Computed values

r2SCAN gives SnLa3N (Pm-3m, #221) a r2SCAN plasma frequency of 4.13 eV, a r2SCAN square-wire resistivity ρ (w = 8 nm, T = 300 K) of 56.7 μΩ cm, a phonon-limited resistivity at 77 K from the Ziman formula (r2SCAN) of 8.49 μΩ cm, a temperature coefficient of the phonon-limited resistivity at 300 K in r2SCAN of 0.36 % per K, a Drude relaxation time at 300 K (r2SCAN) of 6.5 fs and a resistivity anisotropy ρ_max/ρ_min (r2SCAN) of 1.